r²SCAN predicts that HfZrFeRu (space group F-43m) has a real relative permittivity (n² − k²) at 633 nm of 11 and an ε2 at 633 nm of 20. r2SCAN shifted to the HSE06 gap gives Sr2NpO5 (space group C2/c) an E_onset (direct absorption, α = 1/μm) of 5.02 eV, a calculated offset of the absorption onset above the band gap of 0.92 eV, an E_onset (direct absorption, α = 10/μm) of 5.25 eV, a 589 nm absorption coefficient due to k-conserving transitions of 0.00 per μm and an ideal solar cell efficiency for a 0.5 μm thick absorber with direct absorption only of 0.0 %. r2SCAN+rVV10 gives LuSeAt (space group Pmmn) a distance to the convex hull of 0.0 meV per atom, a ρ of 7.36 g/cm³ and a formation energy with SOC of -1.654 eV atom⁻¹. r²SCAN gives the 99Ru Mössbauer spectrum of CuZnRuO4 (space group Imma) a Ru Mössbauer isomer shift with respect to ruthenium metal of -0.28 mm/s, an eQV_zz(Ru) of 0.95 mm/s, a Vzz(Ru) of 12.3 ×10²¹ V/m² and an EFG asymmetry parameter η at the Ru site of 0.74. r²SCAN gives Ca2Ag7Al3 (space group P2/m) an elastic constant C44 of 32.4 GPa, an elastic constant C55 of 32.1 GPa, an elastic constant C66 of 34.9 GPa, an elastic constant C15 of -1.5 GPa, an elastic constant C25 of 0.0 GPa and an elastic constant C35 of 4.7 GPa. HSE06 predicts that AgCuS4 (space group P2/c) has a calculated band gap of 0.31 eV. r²SCAN predicts that RuSeS (space group P213) has a distance to the convex hull of 18 meV per atom, a cohesive energy Ec of 4.52 eV atom⁻¹ and a ρ of 7.21 g/cm³. PBEsol+DMFT predicts that PtPdCoNi (space group Imma) has a maximum PM-phase persistent d-shell moment of 1.809 Bohr magnetons and a largest unscreened (instantaneous) d-shell local moment of 1.984 Bohr magnetons. r²SCAN predicts that orthorhombic inverse perovskite Ca3GeO (space group Pnma) has an rms vibrational amplitude of Ca in the a direction at 298 K of 0.111 angstrom, an RMS atomic displacement (Ca, b axis, 298 K) of 0.108 angstrom, a u_rms of Ca along c at 298 K of 0.107 angstrom, an rms vibrational amplitude of Ge in the a direction at 298 K of 0.096 angstrom, an RMS atomic displacement (Ge, b axis, 298 K) of 0.095 angstrom and a u_rms of Ge along c at 298 K of 0.095 angstrom. r²SCAN gives Sc2TaRu3 (space group Cmmm) an interband ε2 at 0.5 eV of 27, an interband ε2 at 0.75 eV of 15, an interband ε2 at 1 eV of 7.3, an interband ε2 at 1.25 eV of 9.2, an interband ε2 at 1.5 eV of 19 and an interband ε2 at 2 eV of 24. r²SCAN gives ZrCoB4 (space group Pbam) a 400–700 nm absorption cross section per volume of a sphere in water in the small-particle limit of 14 μm²/μm³ and a 700–1350 nm absorption cross section per volume of a sphere in water in the small-particle limit of 5.9 μm²/μm³. r2SCAN+U+rVV10 predicts that Ti3SBr4Cl3 (space group P3) has an effective hole mass parallel to the ab plane of 6.6 m_e and an effective hole mass along the crystallographic c axis of 18 m_e. HSE06 + spin-orbit coupling gives conduction electrons in Sr2Zn3O5 (space group Immm) a maximum power factor per unit relaxation time (PF/τ) at 300 K of 2.4 ×10¹⁰ W/(m K² s), a maximum power factor per unit relaxation time (PF/τ) at 600 K of 6.5 ×10¹⁰ W/(m K² s) and a maximum power factor per unit relaxation time (PF/τ) at 900 K of 13 ×10¹⁰ W/(m K² s). r2SCAN with HSE06 band edges predicts that a substitutional O impurity at the F site in SrZrF6 (space group Cmme) (site 8m at 0 0.08 0.15) has a zero-phonon line energy E_ZPL for capture of an electron by the defect with charge 0 of 5.20 eV, a relaxation energy for electron capture in charge state 0 of 2.20 eV, an average phonon energy for electron capture in charge state 0 of 42 meV, a Huang–Rhys factor S (lower bound, electron capture, q = 0) of 52.5 and a vertical emission energy for radiative electron capture by the 0 state of 3.00 eV. PBEsol gives Mg2HgZn2Se5 (space group R3m) a calculated band gap of 0.53 eV. TASK gives InAlBAs3 (space group Pmn21) an average electron effective mass of 0.37 m_e.